Simulation summary

According to r²SCAN+U, HfGeVO6 in P4_2nm has a critical temperature for antiferromagnetic order of 9.5 K, a MFA critical temperature T_c of 14 K, a Curie-Weiss temperature θ_CW of -14 K, a spin-wave bandwidth of 9.0 meV, a maximum spin-wave velocity of 4.6 km s⁻¹ and a minimum spin-wave velocity of 2.3 km s⁻¹.
According to r2SCAN, Sr2Au3Ga6 in P-62m has a ρ × λ (worst axis) of 27.7 ×10⁻¹⁶ Ω m².
At the HSE06 level, Na3CeMn2Se6 in C2/m shows a calculated bandgap energy of 0.00 eV.
At the r2SCAN level, W2Mo9 in C2/m shows an interband imaginary permittivity ε″ at 3 eV of 25 and an interband imaginary permittivity ε″ at 5 eV of 24.
According to r²SCAN+rVV10, LaPtCl in R-3m has a closest Pt–Pt contact distance of 2.68 angstrom, a distance between the nearest lanthanum and platinum atoms of 2.94 angstrom and a distance between the nearest lanthanum and chlorine atoms of 2.98 angstrom.
At the r²SCAN with spin–orbit coupling level, p-type conduction in Ba2CaTeO6 in Fm-3m shows a thermoelectric power (TEP) at 300 K with doping of 1e+18 per cubic centimetre of 758 μV K⁻¹, a thermoelectric power (TEP) at 300 K with doping of 1e+19 per cubic centimetre of 560 μV K⁻¹, a thermoelectric power (TEP) at 300 K with doping of 1e+20 per cubic centimetre of 363 μV K⁻¹ and a thermoelectric power (TEP) at 300 K with doping of 1e+21 per cubic centimetre of 174 μV K⁻¹.
At the r²SCAN+D3(BJ) level, MgSnO3 in P21/m (remark: without LO-TO splitting) shows a highest phonon wavenumber at q = 0 (without LO–TO splitting) of 768 cm^-1.
According to PBEsol, zinc aluminum selenide in P-42m has an ε_∞ (isotropic average) of 6.659, a long-wavelength index of refraction (isotropic average) of 2.580 and a birefringence (n_e − n_o) of 0.004.